Within r²SCAN+rVV10, Ce2RaTe3 (No. 164) is found to have an energy above hull of 32 meV/atom, a cohesive energy of 4.73 eV/atom, a states at Fermi level of 0.93 per eV per atom, an unenhanced Sommerfeld coefficient of 13.20 mJ/(mol K²), a density of 6.68 g/cm³ and a formation energy with spin-orbit coupling of -1.746 eV/atom.